Computed values

Calculations on AgHgSc2 in Fm-3m, no. 225 (start: PBEsol) with G0W0@PBEsol yield an electron lifetime at 2 eV (G0W0 on PBEsol) of 2.1 fs, an electron inelastic mean free path at 2 eV (G0W0 on top of PBEsol) of 0.7 nm, a hole lifetime at 2 eV (G0W0 on PBEsol) of 2.3 fs, a hole inelastic mean free path at 2 eV (G0W0 on top of PBEsol) of 1.8 nm and an electron inelastic mean free path at 5 eV (G0W0 on top of PBEsol) of 0.3 nm. Calculations on Mo2Nb3 in P-3m1, no. 164 (start: PBEsol) with G0W0@PBEsol yield an electron lifetime at 2 eV (G0W0 on PBEsol) of 4.8 fs, an electron inelastic mean free path at 2 eV (G0W0 on top of PBEsol) of 2.3 nm, a hole lifetime at 2 eV (G0W0 on PBEsol) of 3.7 fs, a hole inelastic mean free path at 2 eV (G0W0 on top of PBEsol) of 1.3 nm and an electron inelastic mean free path at 5 eV (G0W0 on top of PBEsol) of 0.7 nm.